Compound  Space group  Method  Lowest zone-centre optic mode frequency (negative when imaginary) [cm⁻¹]
Cr2Ga  I4/mmm  GAM  243.7